Calculated properties

magnesium silicon arsenide (001) on an AlInP2(001) [zincblende (100)] substrate, lattice match 3 by r²SCAN+rVV10 => closest atomic contact across the interface 2.27 angstrom
Ti2AlC(0001) on an orthorhombic bismuth vanadate (010) substrate by r²SCAN+rVV10 => minimum distance across the interface d_min 1.92 angstrom, interface dipole barrier -0.06 eV
copper tantalum selenide (100) on a silicon(100) substrate by r²SCAN+rVV10 => minimum distance across the interface d_min 2.42 angstrom
silica(100) [I-42d] on a barium stannate (110) substrate by r²SCAN+rVV10 => minimum distance across the interface d_min 1.63 angstrom
Fd-3m TiW(100) [bcc (100)] on 6H SiC(10-10) by r²SCAN+rVV10 => minimum distance across the interface d_min 2.03 angstrom, interface dipole barrier -0.728 eV
P213 FeSi(100) on Ia-3 In2O3(100) by r²SCAN+rVV10 => minimum distance across the interface d_min 1.68 angstrom
Zr5Te4(110) on a distrontium silicide (001) substrate by r²SCAN+rVV10 => minimum distance across the interface d_min 2.73 angstrom, interface dipole barrier 1.18 eV
titanium digermanide (010) on a silica(101) [I-42d] substrate by r²SCAN+rVV10 => minimum distance across the interface d_min 1.80 angstrom
hafnium monosilicide (210) on a GeAsSe(001) substrate by r²SCAN+rVV10 => minimum distance across the interface d_min 2.50 angstrom, interface dipole barrier -0.84 eV
ZrW2(111) on an InPS4(100) substrate by r²SCAN+rVV10 => minimum distance across the interface d_min 2.27 angstrom
Mn2Au(001) on a cubic gallium nitride (100) substrate by r²SCAN+rVV10 => minimum distance across the interface d_min 1.94 angstrom, interface dipole barrier -2.99 eV
silicon(111) on an indium monoselenide (0001) [P-6m2] substrate by r²SCAN+rVV10 => minimum distance across the interface d_min 2.33 angstrom
tantalum nitride (11-20) [P-62m] on a holmium monosulfide (100) substrate by r²SCAN+rVV10 => minimum distance across the interface d_min 2.20 angstrom
nickel disilicide (110) on a Lu2WO6(001) substrate by r²SCAN+rVV10 => minimum distance across the interface d_min 1.67 angstrom
beryllium(10-11) on a tetragonal lead titanate (100) substrate by r²SCAN+rVV10 => minimum distance across the interface d_min 1.56 angstrom, interface dipole barrier 1.55 eV
palladium(100) on a beryllium aluminate (100) substrate by r²SCAN+rVV10 => minimum distance across the interface d_min 2.20 angstrom, interface dipole barrier 0.348 eV
dysprosium(10-10) on a thallium chloride (100) substrate by r²SCAN+rVV10 => minimum distance across the interface d_min 2.64 angstrom
zirconium monotelluride (10-11) on a zinc metasilicate (010) substrate by r²SCAN+rVV10 => minimum distance across the interface d_min 1.97 angstrom, interface dipole barrier -0.195 eV
dizirconium silicide (101) on a hexagonal gallium nitride (10-10) substrate by r²SCAN+rVV10 => minimum distance across the interface d_min 2.09 angstrom, interface dipole barrier -0.945 eV
titanium silicon carbide (0001) on a gadolinium vanadate (110) substrate by r²SCAN+rVV10 => minimum distance across the interface d_min 2.07 angstrom, interface dipole barrier 0.02 eV
Pd3Te2(010) on an aluminum phosphide (110) substrate by r²SCAN+rVV10 => minimum distance across the interface d_min 2.38 angstrom, interface dipole barrier -0.25 eV
Cu3Au(100) on a strontium tungstate (001) substrate by r²SCAN+rVV10 => minimum distance across the interface d_min 2.08 angstrom, interface dipole barrier 1.00 eV
barium trisulfide (101) on a silicon(111) substrate by r²SCAN+rVV10 => minimum distance across the interface d_min 2.07 angstrom
titanium disilicide (010) [Fddd] on a BeO2H2(001) substrate, lattice match 3 by r²SCAN+rVV10 => minimum distance across the interface d_min 2.12 angstrom, interface dipole barrier 0.944 eV
YPd3(110) on a gadolinium titanate (110) substrate by r²SCAN+rVV10 => minimum distance across the interface d_min 2.14 angstrom, interface dipole barrier 0.64 eV
TbHg(110) on a magnesium oxide (100) substrate, lattice match 2 by r²SCAN+rVV10 => minimum distance across the interface d_min 2.35 angstrom, interface dipole barrier 2.18 eV
hexagonal boron nitride (0001) on a chromium disilicide (10-10) substrate by r²SCAN+rVV10 => minimum distance across the interface d_min 2.27 angstrom
aluminum phosphate (10-10) on a trigonal silica(10-10) substrate by r²SCAN+rVV10 => minimum distance across the interface d_min 1.67 angstrom
P63/mmc C(0001) on F-43m AgI(110) by r²SCAN+rVV10 => minimum distance across the interface d_min 3.56 angstrom, interface dipole barrier -0.151 eV
hexagonal molybdenum disulfide (0001) on a 4H silicon carbide (0001)A substrate by r²SCAN+rVV10 => minimum distance across the interface d_min 2.35 angstrom
Pd4Se(100) on an InGaP2(100) [zincblende (110)] substrate by r²SCAN+rVV10 => minimum distance across the interface d_min 2.28 angstrom
I4/mmm Pt2Si(112) on F-43m ZnSe(110) by r²SCAN+rVV10 => minimum distance across the interface d_min 2.52 angstrom, interface dipole barrier 0.52 eV